langasite-type Ba3Ga3TaSi2O14 / r²SCAN / m*_DOS (electrons) 0.72 m₀ / effective density of states for electrons at T = 300 K 1.5e+19 cm^-3 / energy of the next conduction band above the lowest one 0.81 eV / mh* 5.4 m₀ / DOS effective mass m*_DOS (holes) 8.1 m₀ / Nv at 300 K 5.8e+20 cm^-3
Tl3USn2S6 (space group C2/m) / r2SCAN+rVV10 / m*_DOS (electrons) 6.4 m₀ / effective density of states for electrons at T = 300 K 4.1e+20 cm^-3 / energy separation to the next conduction band of the same spin 0.01 eV / mh* 1.1 m₀ / DOS effective mass m*_DOS (holes) 4.3 m₀ / Nv at 300 K 2.2e+20 cm^-3
Ca4CdO5 (space group C2/m) / r²SCAN / m*_DOS (electrons) 0.45 m₀ / effective density of states for electrons at T = 300 K 7.7e+18 cm^-3 / energy of the next conduction band above the lowest one 1.97 eV / mh* 3.2 m₀ / DOS effective mass m*_DOS (holes) 7.9 m₀ / Nv at 300 K 5.6e+20 cm^-3
Tl3Ce3ZrSe8 (space group R-3m) / r2SCAN+rVV10 / m*_DOS (electrons) 0.79 m₀ / effective density of states for electrons at T = 300 K 1.8e+19 cm^-3 / energy separation to the next conduction band of the same spin 0.28 eV / separation between Ec↑ and Ec↓ 0.08 eV / DOS effective mass m*_DOS (holes) 22 m₀ / Nv at 300 K 2.6e+21 cm^-3